DFT results

Calculations on Cs2TlTeSe (space group P2_1/m) with r²SCAN+rVV10 yield an ε2^inter(3 eV) of 3.1 and an ε2^inter(5 eV) of 6.5.
With HSE06, we obtain for substitutional Al on the Ga site in non-crystalline Ga2O3 (mean over sites) (remark: this method failed its lab check; a learned potential made the glass; the carrier often lies away from the defect) a (+/0) defect level above the top of the valence band of 0.61 eV and a (+/0) defect level below the bottom of the conduction band of 3.14 eV.